{"compound": "VKHBP2O9", "space_group": "P-1", "method": "r2SCAN+U", "rate of change of the band gap with pressure [meV/GPa]": 15.9, "calculated hydrostatic deformation potential of the gap (dE_g/dlnV) [eV]": -1.03, "calculated volume deformation potential of the minimum direct band gap [eV]": -1.01, "d ln M/d ln V": 0.03, "bulk modulus of elasticity [GPa]": 64.7}
{"compound": "kotoite-type Mn3B2O6", "method": "r2SCAN+U", "rate of change of the band gap with pressure [meV/GPa]": 15.5, "calculated hydrostatic deformation potential of the gap (dE_g/dlnV) [eV]": -2.04, "calculated volume deformation potential of the minimum direct band gap [eV]": -1.90, "d ln M/d ln V": 0.09, "bulk modulus of elasticity [GPa]": 132}
{"compound": "V2AlScO6", "space_group": "P1", "method": "r2SCAN+U", "rate of change of the band gap with pressure [meV/GPa]": -8.0, "calculated hydrostatic deformation potential of the gap (dE_g/dlnV) [eV]": 1.74, "calculated volume deformation potential of the minimum direct band gap [eV]": 1.72, "d ln M/d ln V": 0.15, "bulk modulus of elasticity [GPa]": 218}
{"compound": "NbSe2Cl2", "space_group": "P-1", "method": "r2SCAN+rVV10", "rate of change of the band gap with pressure [meV/GPa]": -68.8, "calculated hydrostatic deformation potential of the gap (dE_g/dlnV) [eV]": 1.60, "calculated volume deformation potential of the minimum direct band gap [eV]": 1.75, "bulk modulus of elasticity [GPa]": 23.3}
{"compound": "Au2SrF12", "space_group": "P-4m2", "method": "r2SCAN+rVV10", "rate of change of the band gap with pressure [meV/GPa]": -73.3, "calculated hydrostatic deformation potential of the gap (dE_g/dlnV) [eV]": 1.33, "calculated volume deformation potential of the minimum direct band gap [eV]": 1.33, "bulk modulus of elasticity [GPa]": 18.1}
{"compound": "cryolite-type CrNa3F6", "method": "r2SCAN+U", "rate of change of the band gap with pressure [meV/GPa]": 17.6, "calculated hydrostatic deformation potential of the gap (dE_g/dlnV) [eV]": -0.95, "calculated volume deformation potential of the minimum direct band gap [eV]": -0.95, "d ln M/d ln V": 0.02, "bulk modulus of elasticity [GPa]": 54.0}
{"compound": "AgSiF5", "space_group": "C2/c", "method": "DFT (r2SCAN)", "rate of change of the band gap with pressure [meV/GPa]": 11.2, "calculated hydrostatic deformation potential of the gap (dE_g/dlnV) [eV]": -0.30, "calculated volume deformation potential of the minimum direct band gap [eV]": -0.53, "bulk modulus of elasticity [GPa]": 27.1}
{"compound": "ZrIn2Br6", "space_group": "P4/mnc", "method": "r2SCAN+rVV10", "rate of change of the band gap with pressure [meV/GPa]": -169, "calculated hydrostatic deformation potential of the gap (dE_g/dlnV) [eV]": 3.40, "calculated volume deformation potential of the minimum direct band gap [eV]": 2.60, "bulk modulus of elasticity [GPa]": 20.2}
{"compound": "NaNdS2O8", "space_group": "P-1", "method": "DFT (r2SCAN)", "remark": "4f levels left out", "rate of change of the band gap with pressure [meV/GPa]": 53.4, "calculated hydrostatic deformation potential of the gap (dE_g/dlnV) [eV]": -3.35, "calculated volume deformation potential of the minimum direct band gap [eV]": -3.87, "bulk modulus of elasticity [GPa]": 62.8}
{"compound": "SnMnSr", "space_group": "P4/nmm", "method": "DFT (r2SCAN)", "rate of change of the band gap with pressure [meV/GPa]": -25.3, "calculated hydrostatic deformation potential of the gap (dE_g/dlnV) [eV]": 1.07, "calculated volume deformation potential of the minimum direct band gap [eV]": 1.01, "d ln M/d ln V": 0.21, "bulk modulus of elasticity [GPa]": 42.3}
{"compound": "LiCu2BP2O8(OH)2", "space_group": "C2/c", "method": "DFT (r2SCAN)", "rate of change of the band gap with pressure [meV/GPa]": -46.3, "calculated hydrostatic deformation potential of the gap (dE_g/dlnV) [eV]": 2.90, "calculated volume deformation potential of the minimum direct band gap [eV]": 2.67, "d ln M/d ln V": 0.04, "bulk modulus of elasticity [GPa]": 62.6}
{"compound": "BaZrTeO6", "space_group": "P-31c", "method": "DFT (r2SCAN)", "rate of change of the band gap with pressure [meV/GPa]": 29.7, "calculated hydrostatic deformation potential of the gap (dE_g/dlnV) [eV]": -2.35, "calculated volume deformation potential of the minimum direct band gap [eV]": -2.35, "bulk modulus of elasticity [GPa]": 79.4}
{"compound": "ZnCs2I4", "space_group": "Pnma", "method": "r2SCAN+rVV10", "rate of change of the band gap with pressure [meV/GPa]": 26.9, "calculated hydrostatic deformation potential of the gap (dE_g/dlnV) [eV]": -0.32, "calculated volume deformation potential of the minimum direct band gap [eV]": -0.32, "bulk modulus of elasticity [GPa]": 12.0}
{"compound": "La2RhRuO8", "space_group": "P-1", "method": "DFT (r2SCAN)", "rate of change of the band gap with pressure [meV/GPa]": -22.6, "calculated hydrostatic deformation potential of the gap (dE_g/dlnV) [eV]": 1.68, "calculated volume deformation potential of the minimum direct band gap [eV]": 1.85, "d ln M/d ln V": 0.84, "bulk modulus of elasticity [GPa]": 74.4}
{"compound": "19H-SiC", "method": "DFT (r2SCAN)", "rate of change of the band gap with pressure [meV/GPa]": 0.7, "calculated hydrostatic deformation potential of the gap (dE_g/dlnV) [eV]": -0.17, "calculated volume deformation potential of the minimum direct band gap [eV]": -0.42, "bulk modulus of elasticity [GPa]": 228, "experiment": "SiC (3C, F-43m): pressure slope of the gap = -4 meV/GPa (indirect gap, initial slope at zero pressure, corrected for TO(X) phonon shift, optical absorption); SiC (phase not stated): bulk modulus = 217 GPa (ceramic, hot-pressed)"}
{"compound": "Al10MgO16", "space_group": "R3m", "method": "DFT (r2SCAN)", "rate of change of the band gap with pressure [meV/GPa]": 45.2, "calculated hydrostatic deformation potential of the gap (dE_g/dlnV) [eV]": -9.39, "bulk modulus of elasticity [GPa]": 208}
{"compound": "Ni2ZnF6", "space_group": "P42/mnm", "method": "r2SCAN+U", "rate of change of the band gap with pressure [meV/GPa]": 14.7, "calculated hydrostatic deformation potential of the gap (dE_g/dlnV) [eV]": -1.78, "calculated volume deformation potential of the minimum direct band gap [eV]": -1.78, "d ln M/d ln V": 0.04, "bulk modulus of elasticity [GPa]": 121}
{"compound": "Al2Se5", "space_group": "C2/m", "method": "r2SCAN+rVV10", "rate of change of the band gap with pressure [meV/GPa]": 2.7, "calculated hydrostatic deformation potential of the gap (dE_g/dlnV) [eV]": -0.05, "calculated volume deformation potential of the minimum direct band gap [eV]": -0.33, "bulk modulus of elasticity [GPa]": 19.6}
{"compound": "SnAuF6", "space_group": "P-1", "method": "r2SCAN+rVV10", "rate of change of the band gap with pressure [meV/GPa]": -0.4, "calculated hydrostatic deformation potential of the gap (dE_g/dlnV) [eV]": 0.01, "calculated volume deformation potential of the minimum direct band gap [eV]": -0.07, "d ln M/d ln V": -0.02, "bulk modulus of elasticity [GPa]": 34.3}
{"compound": "pyrostilpnite Ag3SbS3", "method": "DFT (r2SCAN)", "rate of change of the band gap with pressure [meV/GPa]": -112, "calculated hydrostatic deformation potential of the gap (dE_g/dlnV) [eV]": 3.27, "calculated volume deformation potential of the minimum direct band gap [eV]": 2.48, "bulk modulus of elasticity [GPa]": 29.1}
{"compound": "Cs2TiI6O18", "space_group": "R-3", "method": "DFT (r2SCAN)", "rate of change of the band gap with pressure [meV/GPa]": -35.1, "calculated hydrostatic deformation potential of the gap (dE_g/dlnV) [eV]": 0.90, "calculated volume deformation potential of the minimum direct band gap [eV]": 0.94, "bulk modulus of elasticity [GPa]": 25.5}
{"compound": "MgSiO3 post-perovskite", "method": "DFT (r2SCAN)", "rate of change of the band gap with pressure [meV/GPa]": 59.2, "calculated hydrostatic deformation potential of the gap (dE_g/dlnV) [eV]": -13.2, "calculated volume deformation potential of the minimum direct band gap [eV]": -13.2, "bulk modulus of elasticity [GPa]": 223, "experiment": "bulk modulus = 248 GPa (post-perovskite, zero-pressure value from equation-of-state fit to high-pressure data, laser-heated diamond anvil cell)"}
{"compound": "Ir2ZnBa4O10", "space_group": "Cmc21", "method": "DFT (r2SCAN)", "rate of change of the band gap with pressure [meV/GPa]": -0.6, "calculated hydrostatic deformation potential of the gap (dE_g/dlnV) [eV]": 0.06, "calculated volume deformation potential of the minimum direct band gap [eV]": 0.01, "d ln M/d ln V": 0.19, "bulk modulus of elasticity [GPa]": 91.9}
{"compound": "Mg2Ba2As2O", "space_group": "P63/mmc", "method": "r2SCAN+rVV10", "rate of change of the band gap with pressure [meV/GPa]": -30.2, "calculated hydrostatic deformation potential of the gap (dE_g/dlnV) [eV]": 1.63, "calculated volume deformation potential of the minimum direct band gap [eV]": 1.37, "bulk modulus of elasticity [GPa]": 54.1}